{"formula": "C5H10ErNO8", "sg": "P21", "xc": "r2SCAN+rVV10 and r2SCAN", "strongest infrared line [cm-1]": 1611, "strongest infrared line's intensity [km/mol]": 2292, "total infrared intensity [km/mol]": 13048, "highest polar longitudinal frequency [cm-1]": 3268}
{"formula": "Hf2La2O5Se2", "sg": "No. 139", "xc": "r2SCAN meta-GGA", "strongest infrared line [cm-1]": 261, "strongest infrared line's intensity [km/mol]": 3547, "total infrared intensity [km/mol]": 12050, "highest polar longitudinal frequency [cm-1]": 961}
{"formula": "AuO", "sg": "No. 14", "xc": "r2SCAN meta-GGA", "strongest infrared line [cm-1]": 634, "strongest infrared line's intensity [km/mol]": 277, "total infrared intensity [km/mol]": 578, "highest polar longitudinal frequency [cm-1]": 666}
{"formula": "Zn2Si2AsP3", "sg": "C2", "xc": "r2SCAN meta-GGA", "strongest infrared line [cm-1]": 484, "strongest infrared line's intensity [km/mol]": 598, "total infrared intensity [km/mol]": 2401, "highest polar longitudinal frequency [cm-1]": 505}
{"formula": "ZrGeF6", "sg": "No. 13", "xc": "r2SCAN+rVV10 and r2SCAN", "strongest infrared line [cm-1]": 394, "strongest infrared line's intensity [km/mol]": 793, "total infrared intensity [km/mol]": 3675, "highest polar longitudinal frequency [cm-1]": 615}
{"formula": "Mg5(BO3)3F", "sg": "Pnma", "xc": "r2SCAN meta-GGA", "strongest infrared line [cm-1]": 1217, "strongest infrared line's intensity [km/mol]": 1223, "total infrared intensity [km/mol]": 11826, "highest polar longitudinal frequency [cm-1]": 1423}
{"formula": "BaSi2P2", "sg": "P42mc", "xc": "r2SCAN meta-GGA", "strongest infrared line [cm-1]": 455, "strongest infrared line's intensity [km/mol]": 632, "total infrared intensity [km/mol]": 1779, "highest polar longitudinal frequency [cm-1]": 480}
{"formula": "MnCuLa2O6", "sg": "No. 12", "xc": "r2SCAN+U and HSE06", "strongest infrared line [cm-1]": 553, "strongest infrared line's intensity [km/mol]": 1429, "total infrared intensity [km/mol]": 10333, "highest polar longitudinal frequency [cm-1]": 711}
{"formula": "ZnCrO5P", "sg": "No. 15", "xc": "r2SCAN+U and HSE06", "strongest infrared line [cm-1]": 1041, "strongest infrared line's intensity [km/mol]": 1252, "total infrared intensity [km/mol]": 6637, "highest polar longitudinal frequency [cm-1]": 1153}
{"formula": "MnLa3O6", "sg": "No. 36", "xc": "r2SCAN+U and HSE06", "strongest infrared line [cm-1]": 274, "strongest infrared line's intensity [km/mol]": 1014, "total infrared intensity [km/mol]": 9154, "highest polar longitudinal frequency [cm-1]": 656}
{"formula": "Ir2NbScSb2", "sg": "No. 31", "xc": "r2SCAN meta-GGA", "strongest infrared line [cm-1]": 223, "strongest infrared line's intensity [km/mol]": 324, "total infrared intensity [km/mol]": 1916, "highest polar longitudinal frequency [cm-1]": 275}
{"formula": "MnCrTi(PO4)3", "sg": "R3c", "xc": "r2SCAN+U and HSE06", "strongest infrared line [cm-1]": 927, "strongest infrared line's intensity [km/mol]": 4413, "total infrared intensity [km/mol]": 21293, "highest polar longitudinal frequency [cm-1]": 1281}
{"formula": "CrSrNaF6", "sg": "No. 14", "xc": "r2SCAN+U and HSE06", "strongest infrared line [cm-1]": 515, "strongest infrared line's intensity [km/mol]": 466, "total infrared intensity [km/mol]": 2174, "highest polar longitudinal frequency [cm-1]": 629}
{"formula": "ZnC8O4F4·4H2O", "sg": "No. 2", "xc": "r2SCAN+rVV10 and r2SCAN", "strongest infrared line [cm-1]": 3050, "strongest infrared line's intensity [km/mol]": 4693, "total infrared intensity [km/mol]": 20677, "highest polar longitudinal frequency [cm-1]": 3758}